Within r2SCAN meta-GGA, the (131) surface of Li3Zn2SbO6 (C2/m) is found to have an E_surf of 0.9 J m-2.
Within SevenNet-0 (machine-learned potential), the (11-20) ZnInF₆ surface (R-3, #148) (5.3 Å film) is found to have an E_surf of 0.2 J m-2.
Within MS-B86bl, the (110) pyrite-type GeN₂ surface (Pa-3, #205) (8.3 Å film) (remark: doubtful: the cell isn't fully relaxed) is found to have an E_surf of 2.3 J m-2.
Within r2SCAN meta-GGA, the (10-11) VB₃ surface (R-3m, #166) is found to have an E_surf of 3.1 J m-2.
Within r2SCAN meta-GGA, the (102) Sc₂ZnAl₃ surface (Fmmm, #69) is found to have an E_surf of 1.3 J m-2.
Within r2SCAN meta-GGA, the (110) surface of Co4Ni3 (Immm) (10.0 Å film) is found to have an E_surf of 2.2 J m-2.
the (21-30) CoZn₃ surface (P6₃/mmc, #194) was studied in r2SCAN meta-GGA, where its E_surf equals 1.2 J m-2.
The (21-31) surface of MnFe3Si4 (R3) was studied in r2SCAN meta-GGA, where its E_surf equals 2.1 J m-2.
the (10-13) Mo₂Fe₃Si surface (P6₃/mmc, #194) was studied in r2SCAN meta-GGA, where its E_surf equals 2.9 J m-2.
Within r²SCAN+rVV10, the (102) Cu₃GeSe₄ surface (I-42m, #121) is found to have an E_surf of 0.6 J m-2.
the (310) Ti₄MoN₄ surface (I4/m, #87) was studied in r2SCAN meta-GGA, where its E_surf equals 1.8 J m-2.
Within r2SCAN meta-GGA, the (100) surface of Ba3GaO (Pm-3m) is found to have an E_surf of 0.4 J m-2.
the (10-11) SrAs₂O₆ surface (P6₃/mcm, #193) (5.9 Å film) was studied in MACE-MPA-0 (machine-learned potential), where its E_surf equals 0.8 J m-2.
Within r²SCAN+rVV10, the (11-20) RbKZn₂P₂ surface (P-3m1, #164) (8.1 Å film) is found to have an E_surf of 0.6 J m-2.
Within r2SCAN meta-GGA, the (001) barite-type CaSO₄ surface is found to have an E_surf of 0.5 J m-2.
Within r2SCAN meta-GGA, the (10-11) alpha-Ti surface (Ti termination above Ti) is found to have an E_surf of 2.1 J m-2. When Ti (P63/mmc) is measured, the mean surface energy is 1.7 J/m².